## Sc7GaN8 (Cmmm)
DFT (PBEsol) results
conventional cell volume: 350.8 Å³
number of atoms in the cell: 32

## In2PI (P3m1)
PBE+D3(BJ) results
unit-cell volume: 344.1 Å³
number of atoms in the cell: 12

## cesium tetraperoxotungstate (P2_1/c)
DFT (r2SCAN) results
unit-cell volume: 800.8 Å³
number of formula units Z: 4

## Cu2Co3PdSe8 (R3m)
DFT (r2SCAN) results
volume of the unit cell (hexagonal axes, 42 atoms): 769.9 Å³

## Cu5InSi2Se8 (P1)
r2SCANh results
cell volume (48 atoms): 1040 Å³

## LaPtGe2Al (I4mm)
hybrid DFT (HSE06) results
volume of the conventional unit cell (10 atoms): 200.7 Å³
volume per atom: 20.07 Å³

## ScAlN2 (C2/m)
HISS results
unit cell volume: 182.2 Å³
number of formula units Z: 4

## La2Zn5Al3 (P-4m2)
MACE-MPA-0 (machine-learned potential) results
cell volume (Z = 1): 203.5 Å³
volume per atom: 20.35 Å³

## Nd3SbSe2 (Immm)
DFT (r2SCAN) results
conventional cell volume (Z = 2): 344.5 Å³

## Ti2Pd2GaSb (Pmm2)
hybrid DFT (HSE06) results
volume of the unit cell (6 atoms): 110.1 Å³

## Mg6HgMnO8 (P4/mmm)
r2SCAN+U results
unit cell volume: 167.5 Å³
number of atoms in the cell: 16
volume per atom: 10.47 Å³

## LaCoO2F (Pnma)
DFT (r2SCAN) results
unit-cell volume (Z = 4): 256.2 Å³

## HfZrI6 (P31m)
r2SCAN+rVV10 results
volume of the unit cell: 304.2 Å³
number of formula units Z: 1
volume per atom: 38.02 Å³

## lautite (CuAsS)
PET-MAD-S 1.6 (machine-learned potential) results
unit-cell volume: 232.1 Å³
number of atoms in the cell: 12

## GeAs2Te4 (R-3m)
r2SCAN+rVV10 results
volume of the conventional unit cell (hexagonal axes, Z = 3): 587.4 Å³

## HT-clinoenstatite magnesium metasilicate
DFT-LDA results
unit cell volume (40 atoms): 419.0 Å³
volume per atom: 10.48 Å³

## CsPbTlCl6 (P312)
PET-OMAD-S (machine-learned potential) results
volume of the conventional unit cell: 331.5 Å³
number of atoms in the cell: 9

## TiW3 (Immm)
EAM (force field) results
unit-cell volume (8 atoms): 130.2 Å³

## K2ThCu2S4 (C2/m)
PET-OMat-S+D3(BJ) (machine-learned potential) results
conventional cell volume: 398.6 Å³
number of formula units Z: 2

## Li2MnSiSe4 (I-42m)
DFT (PBEsol) results
cell volume V (Z = 2): 360.9 Å³

## SrLaCrO4 (I4mm)
DFT (PBE) results
volume of the conventional unit cell: 187.9 Å³
number of atoms in the cell: 14

## AuZn2Ag (P4/mmm)
DFT (r2SCAN) results
volume of the conventional unit cell (Z = 1): 62.40 Å³

## Sc2PtO2 (I4/mmm)
DFT (r2SCAN) results
unit cell volume (10 atoms): 143.5 Å³

## Co2Pt2PdNi (P4mm)
DFT (PBEsol) results
volume of the conventional unit cell: 76.89 Å³
number of formula units Z: 1

## In4ScAlAs5N (P3m1)
PET-MAD-S 1.6 (machine-learned potential) results
unit cell volume (12 atoms): 300.8 Å³

## Al3PO7 (R3m)
DFT (r2SCAN) results
unit cell volume (hexagonal axes): 333.3 Å³
number of formula units Z: 3
volume per atom: 10.10 Å³

## TiBrCl (P4/nmm)
DFT (PBE) results
conventional cell volume: 135.5 Å³
number of atoms in the cell: 6

## FeInHf2O6 (Pca21)
r2SCAN+U results
unit cell volume (80 atoms): 1091 Å³
volume per atom: 13.64 Å³

## SrPtGe3 (Fmm2)
hybrid DFT (HSE06) results
cell volume: 410.9 Å³
number of atoms in the cell: 20
volume per atom: 20.55 Å³

## silicon telluride (P-31m)
r2SCAN+rVV10 results
unit-cell volume: 282.3 Å³
number of atoms in the cell: 10
volume per atom: 28.23 Å³

## trirutile cobalt antimonate
r2SCAN+U results
volume of the unit cell: 203.6 Å³
number of atoms in the cell: 18
volume per atom: 11.31 Å³

## PbTiO3 (P4mm)
SevenNet-0+D3(BJ) (machine-learned potential) results
unit cell volume (Z = 1): 64.13 Å³
volume per atom: 12.83 Å³